First-principles data

Q: What does a fit to the RPA's screening (on r2SCAN's bands) give for BaCaCl$_8$ (C2/m, monoclinic)?
A: The range-separation parameter μ is 1.24 Å⁻¹.

Task: estimate the r2SCAN meta-GGA result for Li2Zn3Ga (P63/mmc).
Answer: cell volume per atom 15.5 Å³ per atom

Task: estimate the r2SCAN meta-GGA result for monoclinic SnRe2O6 (C2/m, monoclinic).
Answer: mass per unit volume 9.86 g/cc, E$_{hull}$ (compound itself excluded from the hull) 51 meV/atom and cohesive energy E$_c$ 5.60 eV atom⁻¹

Task: estimate the r2SCAN meta-GGA result for ScCu$_2$Si$_2$ (I4/mmm, tetragonal).
Answer: mass per unit volume 5.23 g/cc and Fermi-level density of states 0.20 per eV per atom